DFT results

compound & symmetry & system & functional & result \\
\hline
InSbTe₃ & R3m & T = 300 K & r2SCAN+rVV10 & lattice component of thermal conductivity (κl) 0.75 W m⁻¹ K⁻¹; κ_lat without phonon-isotope scattering 0.75 W m⁻¹ K⁻¹; polycrystalline lattice thermal conductivity (100 nm grain size) 0.64 W m⁻¹ K⁻¹; phononic thermal diffusivity 0.59 mm²/s; constant-volume heat capacity 1.27 MJ/(m³ K); anharmonic phonon line width in % of frequency (heat-capacity-weighted average) 5.7 \\
BiGa₃(BO₃)₄ & R32 & T = 600 K & r²SCAN & lattice thermal conductivity (κl) along [100] 3.2 W m⁻¹ K⁻¹; lattice thermal conductivity along the b axis 3.2 W m⁻¹ K⁻¹; κph ∥ c 3.3 W m⁻¹ K⁻¹ \\
NaCu2O2 & Pnma & at 300 K & r²SCAN & lattice component of thermal conductivity (κl) 8.7 W m⁻¹ K⁻¹; κ_lat without phonon-isotope scattering 8.9 W m⁻¹ K⁻¹; polycrystalline lattice thermal conductivity (100 nm grain size) 6.0 W m⁻¹ K⁻¹; phononic thermal diffusivity 3.0 mm²/s; constant-volume heat capacity 2.90 MJ/(m³ K); anharmonic phonon line width in % of frequency (heat-capacity-weighted average) 1.6 \\
ZnGaON & Pmc2₁ & T = 300 K & r²SCAN & lattice thermal conductivity (κl) along [100] 43 W m⁻¹ K⁻¹; lattice thermal conductivity along the b axis 32 W m⁻¹ K⁻¹; κph ∥ c 39 W m⁻¹ K⁻¹ \\
Cs₂Li₃GaO₄ & Ibam & T = 300 K & r²SCAN & lattice component of thermal conductivity (κl) 3.2 W m⁻¹ K⁻¹; κ_lat without phonon-isotope scattering 3.2 W m⁻¹ K⁻¹; polycrystalline lattice thermal conductivity (100 nm grain size) 2.8 W m⁻¹ K⁻¹; phononic thermal diffusivity 1.4 mm²/s; constant-volume heat capacity 2.24 MJ/(m³ K); anharmonic phonon line width in % of frequency (heat-capacity-weighted average) 3.4 \\
AgGa₃As₂Se₂ & P-4m2 & T = 600 K & r²SCAN & lattice component of thermal conductivity (κl) 1.1 W m⁻¹ K⁻¹; κ_lat without phonon-isotope scattering 1.1 W m⁻¹ K⁻¹; polycrystalline lattice thermal conductivity (100 nm grain size) 0.96 W m⁻¹ K⁻¹; phononic thermal diffusivity 0.63 mm²/s; constant-volume heat capacity 1.71 MJ/(m³ K); anharmonic phonon line width in % of frequency (heat-capacity-weighted average) 7.2 \\
HgZnS₂ & P-4m2 & T = 300 K & r²SCAN & lattice component of thermal conductivity (κl) 2.4 W m⁻¹ K⁻¹; κ_lat without phonon-isotope scattering 2.4 W m⁻¹ K⁻¹; polycrystalline lattice thermal conductivity (100 nm grain size) 1.9 W m⁻¹ K⁻¹; phononic thermal diffusivity 1.4 mm²/s; constant-volume heat capacity 1.70 MJ/(m³ K); anharmonic phonon line width in % of frequency (heat-capacity-weighted average) 3.4 \\
Sr₂Ti₄O₉F₂ & C2/m & T = 300 K & r²SCAN & lattice thermal conductivity (κl) along [100] 2.0 W m⁻¹ K⁻¹; lattice thermal conductivity along the b axis 3.3 W m⁻¹ K⁻¹; κph ∥ c 2.1 W m⁻¹ K⁻¹ \\
LaMnO₄ & P2₁/c & T = 300 K & r2SCAN+U & lattice thermal conductivity (κl) along [100] 2.5 W m⁻¹ K⁻¹; lattice thermal conductivity along the b axis 1.9 W m⁻¹ K⁻¹; κph ∥ c 2.2 W m⁻¹ K⁻¹ \\
KEuSiS₄ & P2₁ & T = 300 K & r²SCAN & lattice thermal conductivity (κl) along [100] 1.0 W m⁻¹ K⁻¹; lattice thermal conductivity along the b axis 0.79 W m⁻¹ K⁻¹; κph ∥ c 0.46 W m⁻¹ K⁻¹ \\
Mg₁₄ZnNiO₁₆ & P4/mmm & T = 300 K & r2SCAN+U & lattice component of thermal conductivity (κl) 28 W m⁻¹ K⁻¹; κ_lat without phonon-isotope scattering 29 W m⁻¹ K⁻¹; polycrystalline lattice thermal conductivity (100 nm grain size) 12 W m⁻¹ K⁻¹; phononic thermal diffusivity 8.3 mm²/s; constant-volume heat capacity 3.33 MJ/(m³ K); anharmonic phonon line width in % of frequency (heat-capacity-weighted average) 0.91 \\
Rb₂Zn₃O₄ & C2/c & T = 300 K & r²SCAN & lattice thermal conductivity (κl) along [100] 2.1 W m⁻¹ K⁻¹; lattice thermal conductivity along the b axis 2.2 W m⁻¹ K⁻¹; κph ∥ c 3.0 W m⁻¹ K⁻¹ \\